DFT results

Task: estimate the r2SCAN result for Ba2ZnGa3Sn4 [P-4m2] (remark: metallic, and in good metals electrons carry most of the heat).
Answer: B/G 2.04, longitudinal wave velocity 3.53 km s⁻¹, v_t 1.92 km s⁻¹, v_m 2.14 km s⁻¹, T_Debye 213 K and glass limit of κ_lat 0.46 W/m-K

Task: estimate the r2SCAN result for ZnGaON [P3m1].
Answer: B/G 2.38, longitudinal wave velocity 6.47 km s⁻¹, v_t 3.35 km s⁻¹, v_m 3.75 km s⁻¹, T_Debye 492 K and glass limit of κ_lat 1.4 W/m-K

Q: What does r2SCAN give for SrRhP [P213] (remark: metallic, and in good metals electrons carry most of the heat)?
A: The B/G is 3.32, the longitudinal wave velocity is 4.80 km s⁻¹, the v_t is 2.23 km s⁻¹, the v_m is 2.51 km s⁻¹, the T_Debye is 270 K and the glass limit of κ_lat is 0.67 W/m-K.

Q: What does r²SCAN+rVV10 give for ZrSnSe3 [C2/m]?
A: The B/G is 1.96, the longitudinal wave velocity is 3.12 km s⁻¹, the v_t is 1.72 km s⁻¹, the v_m is 1.92 km s⁻¹, the T_Debye is 186 K and the glass limit of κ_lat is 0.39 W/m-K.